DFT results

At the HSE06 level, Zn substituting for Ge in alpha-quartz GeO2 [P3121] (1 in 9) shows a substitution energy of 6.11 eV. At the r²SCAN level, Cd_Sn in L12 Pt3Sn (substituted fraction x = 1/8) shows a substitution energy of 0.28 eV.